First-principles data

According to AM05, B1 calcium sulfide has a cell volume of 180.7 Å³ and a number of formula units Z of 4.
At the GGA-PBEsol level, In3BP3As [R3m] shows a cell volume (hexagonal axes) of 540.9 Å³, a number of formula units Z of 3 and a volume per atom of 22.54 Å³.
According to CHGNet 0.3.0 (machine-learned potential), hexagonal potassium antimonide has a cell volume of 351.3 Å³ and a number of formula units Z of 2.
At the OFR2 level, CuCo2Ge2 [P-6m2] shows a cell volume (5 atoms) of 64.55 Å³ and a volume per atom of 12.91 Å³.
At the GGA-PBEsol level, Ga2Zr6P [P-62m] shows a cell volume (9 atoms) of 174.8 Å³.
According to r²SCAN, Al3AsSb2 [P-4m2] has a cell volume (12 atoms) of 325.9 Å³ and a volume per atom of 27.16 Å³.
According to r²SCAN, Ni3Mn3SbAs2 [P-62m] has a cell volume of 132.0 Å³ and a number of formula units Z of 1.
According to PBE+D4, zinc blende mercury selenide [F-43m] has a cell volume of 236.4 Å³ and a number of formula units Z of 4.
At the r²SCAN level, antiperovskite TlTi3C shows a cell volume (5 atoms) of 76.35 Å³ and a volume per atom of 15.27 Å³.
According to optB86b-vdW, Ge2Te3 [P-3m1] has a cell volume of 136.9 Å³ and a number of atoms in the cell of 5.
At the r²SCAN level, Zr6Al4Y6N9 [P-3m1] shows a cell volume of 1136 Å³ and a number of atoms in the cell of 75.
According to r²SCAN, Ti3NbC4 [R-3m] has a cell volume (hexagonal axes) of 250.4 Å³ and a number of atoms in the cell of 24.
According to RPBE+D3, zinc blende gallium nitride [F-43m] has a cell volume of 93.31 Å³ and a number of atoms in the cell of 8.
According to rMS-RPBEl, Ti2AlC MAX phase [P63/mmc] has a cell volume of 112.4 Å³ and a number of atoms in the cell of 8.
According to r²SCAN, MnRh2Si [Pmma] has a cell volume of 107.0 Å³ and a number of atoms in the cell of 8.
According to HISS, gold(III) fluoride [P6_322] has a cell volume of 117.6 Å³ and a number of formula units Z of 2.
According to r2SCAN+rVV10, Cs2YThS4 [P2/m] has a cell volume (Z = 1) of 234.6 Å³.
At the SevenNet-0+D3(BJ) (machine-learned potential) level, Cd2BeSeTe2 [Imm2] shows a cell volume (Z = 2) of 328.7 Å³.
According to PET-MAD-S 1.6 (machine-learned potential), ordered Ga0.5Al0.5N [I-42d] has a cell volume (16 atoms) of 174.4 Å³.
At the r2SCAN+D4 level, Sc3N2 [P-3m1] shows a cell volume (Z = 1) of 70.00 Å³.
At the GGA-PBEsol level, Ta2WSi6 [C222] shows a cell volume of 251.3 Å³, a number of formula units Z of 2 and a volume per atom of 13.96 Å³.
According to r2SCAN+U, MoCrLi2O4 [Imma] has a cell volume (Z = 4) of 304.0 Å³.
At the r2SCAN+U level, MoKO2 [R-3m] shows a cell volume (hexagonal axes) of 165.4 Å³, a number of formula units Z of 3 and a volume per atom of 13.78 Å³.
According to r²SCAN, VNb [Pm-3m] has a cell volume (Z = 1) of 32.10 Å³ and a volume per atom of 16.05 Å³.
According to r²SCAN, Heusler InPd2Gd has a cell volume of 313.6 Å³ and a number of atoms in the cell of 16.
According to HSEsol, CaFeCoSi2 [I-4m2] has a cell volume of 145.4 Å³ and a number of formula units Z of 2.
According to r2SCAN+rVV10, Bi3HgMg2Rb3 [Cmme] has a cell volume of 1338 Å³, a number of formula units Z of 4 and a volume per atom of 37.17 Å³.
According to r²SCAN, Fe3Ti2Si [P6_3/mmc] has a cell volume of 154.8 Å³ and a number of formula units Z of 2.
According to PBE+D3(BJ), TaWSeTe3 [P3m1] has a cell volume of 142.9 Å³ and a number of atoms in the cell of 6.
According to r²SCAN, WKRbO4 [C2/m] has a cell volume (Z = 4) of 541.2 Å³.
According to r2SCAN0, RbMgBiBr6 [P312] has a cell volume of 337.5 Å³ and a number of atoms in the cell of 9.
According to MS2, NiAl2 [Fm-3m] has a cell volume of 178.3 Å³ and a number of formula units Z of 4.